DFT results

Cu3Mo2 [P4/nmm, No. 129] by PET-OMat-S (machine-learned potential) → volume 13.4 Å³ per atom
TaPt [P4/nmm], -3% biaxial strain in the (100) plane by r2SCAN → lattice constant c 5.791 Å, density 19.05 g/cm³, mean distance to the nearest neighbour 2.692 Å, shortest distance from Ta to its first shell of neighbours 2.692 Å, longest distance from Ta to its first shell of neighbours 3.488 Å, strain normal to the (100) plane 4.259 %
ZrZnBa2Se5 [Cmc21, No. 36] by r²SCAN+rVV10 → gap slope with pressure -46.3 meV/GPa, calculated gap slope with log volume 2.03 eV, calculated least direct gap slope with log volume 1.68 eV, hydrostatic bulk modulus 43.7 GPa
Ac3Re2O10 [C2/m] by r2SCAN → electron density of states mass 3.5 m_e, effective density of conduction states at 300 K 1.6e+20 per cm³, distance to the next conduction band of its spin 0.22 eV, hole mass 8.2 m_e, hole density of states mass 11 m_e, effective density of valence states at 300 K 9.3e+20 per cm³